Within BEEF-vdW, CeSn₃ (Pm3̄m, No. 221) is found to have a spin moment of Ce of 1.00 μB.